First-principles data

SnNiLa (P-62m, no. 189) | DFT (r2SCAN) | average Bader volume of La 22.2 Å3 | average Bader volume of Ni 18.6 Å3 | average Bader volume of Sn 25.6 Å3
Al5Sb3Te3 (Pmm2, no. 25) | r2SCAN and r2SCAN+rVV10 | refractive index for light polarized along the a axis 2.914 | refractive index for light polarized along the b axis 2.919 | refractive index nc (E ∥ c) 2.908
In3WO7 (P1) | r2SCAN+U | 45 component of the elastic stiffness tensor in Voigt notation -21.0 GPa | 46 component of the elastic stiffness tensor in Voigt notation 0.2 GPa | 56 component of the elastic stiffness tensor in Voigt notation -0.3 GPa
hexagonal gadolinia (P-3m1, no. 164), (10-10)-plane biaxial strain: +0.5% | MACE-MPA-0 (machine-learned potential) | E_strained − E_unstrained 0.203 meV/atom | avg. in-plane stress (+ = tension) 0.460 GPa
PtRuNb14 (Cmmm, no. 65) | DFT (r2SCAN) | Drude plasma energy ħΩ_p 5.22 eV | rms Fermi velocity ⟨v_F²⟩^(1/2) 4.71 ×10⁵ m/s | ρ0λ product 9.30 ×10⁻¹⁶ Ω m² | lowest free-carrier plasma energy 4.51 eV | maximum plasma frequency 6.10 eV | ρ × λ (best axis) 7.04 ×10⁻¹⁶ Ω m²
ordered MgSnAs1.5P0.5 (C2, no. 5) | r2SCAN+rVV10 | calculated energy band gap 1.2 eV
a-Ga20.1In11.8Al4.3Sn3.1O60.6 | r2SCAN+rVV10 (remark: a learned potential made the glass) | mass per unit volume 5.761 g/cc | Young's modulus 128.273 GPa | average cation coordination 5.064 | mean bond distance 1.991 Å | per-atom formation energy -2.053 eV atom⁻¹
Sr4S3 (R-3m, no. 166) | hybrid DFT (HSE06) | calculated energy band gap 0.0 eV